Computed values

We ran DFT (r2SCAN) on rubidium monouranate (Rb2UO4) (I4/mmm) and found that its d_NN(U–O) is 1.93 Å and its d_NN(Rb–O) is 2.90 Å.

We ran DFT (r2SCAN) on Fe7ZnAl4 (P-3m1) and found that its Zn quadrupolar coupling magnitude is 8.58 MHz and its highest NQR transition frequency for Zn is 2.58 MHz.

We ran GLLB-SC on PbHgS2 (P3m1) (under 2 GPa) and found that its calculated band gap is 1.63 eV.

We ran DFT (r2SCAN) on CuAg2In4 (C2/m) and found that its volume-specific absorption cross-section σ_abs/V of a small sphere in H₂O (400–700 nm) is 9.4 μm²/μm³ and its volume-specific absorption cross-section σ_abs/V of a small sphere in H₂O (700–1350 nm) is 2.0 μm²/μm³.